Computed values

r²SCAN+rVV10 predicts that monoclinic IrTaO₅ (space group P2/m) (remark: the magnetic order is undecided) has a maximum on-site magnetic moment of 0.23 Bohr magnetons, a saturation magnetization of 0.05 T and a ferromagnetic stabilization energy relative to the lowest competing magnetic order of -0.3 meV per magnetic atom.
r²SCAN+rVV10 predicts that trigonal CPN₃ (space group P3) (remark: the magnetic order is undecided) has a maximum on-site magnetic moment of 0.12 Bohr magnetons, a saturation magnetization of 0.02 T and an absolute spin polarisation at the Fermi level of 7 %.
r²SCAN+U+rVV10 gives PdTiO2 (space group Pm) (remark: the magnetic order is undecided) a maximum on-site magnetic moment of 0.44 Bohr magnetons, a saturation magnetization of 0.08 T, an absolute spin polarisation at the Fermi level of 41 % and a ferromagnetic stabilization energy relative to the lowest competing magnetic order of 0.0 meV per magnetic atom.
r2SCAN gives tetragonal Li₂MnGe (space group I4/mmm) a maximum on-site magnetic moment of 4.25 Bohr magnetons, a saturation magnetization of 0.00 T, an absolute spin polarisation at the Fermi level of 0.00 % and a ferromagnetic stabilization energy relative to the lowest competing magnetic order of -23 meV per magnetic atom.
r2SCAN gives double perovskite Ca₂MgIrO₆ a maximum on-site magnetic moment of 1.14 Bohr magnetons, a saturation magnetization of 0.00 T and a ferromagnetic stabilization energy relative to the lowest competing magnetic order of -53 meV per magnetic atom.
r2SCAN predicts that tetragonal BaFe₂O₃ (space group I4₁/amd) has a maximum on-site magnetic moment of 3.27 Bohr magnetons, a saturation magnetization of 0.00 T and a ferromagnetic stabilization energy relative to the lowest competing magnetic order of -104 meV per magnetic atom.
HSE06 predicts that triclinic AgMnAs₂O₇ (space group P1) has a maximum on-site magnetic moment of 3.34 Bohr magnetons, a saturation magnetization of 0.00 T and a ferromagnetic stabilization energy relative to the lowest competing magnetic order of -2 meV per magnetic atom.
HSE06 gives monoclinic Ti₂Si₂O₇ (space group C2/m) a maximum on-site magnetic moment of 0.71 Bohr magnetons, a saturation magnetization of 0.00 T and a ferromagnetic stabilization energy relative to the lowest competing magnetic order of -6 meV per magnetic atom.
r²SCAN+U predicts that triclinic Cs₁₆Li₁₆Co₇O₂₈(PO₄) (space group P1) (remark: the magnetic order is undecided) has a maximum on-site magnetic moment of 2.95 Bohr magnetons, a saturation magnetization of 0.04 T and a ferromagnetic stabilization energy relative to the lowest competing magnetic order of -5 meV per magnetic atom.
r2SCAN predicts that tetragonal ScZr₂In (space group P4/mmm) has a maximum on-site magnetic moment of 0.40 Bohr magnetons, a saturation magnetization of 0.00 T, an absolute spin polarisation at the Fermi level of 0.00 % and a ferromagnetic stabilization energy relative to the lowest competing magnetic order of -10 meV per magnetic atom.
r2SCAN gives Ba10Ru6O31 (space group P31m) (remark: the magnetic order is undecided) a maximum on-site magnetic moment of 0.43 Bohr magnetons, a saturation magnetization of 0.09 T and a ferromagnetic stabilization energy relative to the lowest competing magnetic order of 0.0 meV per magnetic atom.
r²SCAN+U gives monoclinic Na₂CuTiO₄ (space group C2/m) a maximum on-site magnetic moment of 0.68 Bohr magnetons, a saturation magnetization of 0.00 T and a ferromagnetic stabilization energy relative to the lowest competing magnetic order of -1 meV per magnetic atom.
r²SCAN+U predicts that triclinic V₈O₈(CO₂)F₈ (space group P-1) has a maximum on-site magnetic moment of 1.53 Bohr magnetons, a saturation magnetization of 0.57 T and a ferromagnetic stabilization energy relative to the lowest competing magnetic order of 2 meV per magnetic atom.
r²SCAN+U predicts that monoclinic Li₂FeO₃ (space group P2₁/c) has a maximum on-site magnetic moment of 3.30 Bohr magnetons, a saturation magnetization of 0.00 T and a ferromagnetic stabilization energy relative to the lowest competing magnetic order of -38 meV per magnetic atom.
r²SCAN+U+rVV10 gives tetragonal PtVO₄ (space group I4₁md) a maximum on-site magnetic moment of 0.87 Bohr magnetons, a saturation magnetization of 0.00 T and a ferromagnetic stabilization energy relative to the lowest competing magnetic order of -4 meV per magnetic atom.
r²SCAN+rVV10 predicts that trigonal YbSiBr₆ (space group P-31m) (remark: the magnetic order is undecided) has a maximum on-site magnetic moment of 0.79 Bohr magnetons and a saturation magnetization of 0.00 T.